When P<sub>2</sub>YZr (space group R-3m) is calculated with optB88-vdW (remark: without LO-TO splitting), the ω<sub>max</sub>(Γ) is 343 1/cm.
When Ba2Sr6Hf2Sn2O14SeS (space group C2) is calculated with HSE06, the calculated band gap is 4.15 eV.
When Po<sub>5</sub>Ra<sub>6</sub> (space group C2/m) is calculated with r2SCAN+rVV10, the cohesive energy of the solid is 3.57 eV per atom, the ρ<sub>calc</sub> is 6.80 g/cm3 and the E<sub>form</sub> (SOC) is -1.464 eV per atom.
We ran r2SCAN on NaO<sub>8</sub>S<sub>2</sub>Tm (space group P2<sub>1</sub>/m) and found that its average net Bader charge per Na atom is 0.91 e, its average net Bader charge per Tm atom is 2.34 e, its average net Bader charge per S atom is 4.10 e and its average net Bader charge per O atom is -1.43 e.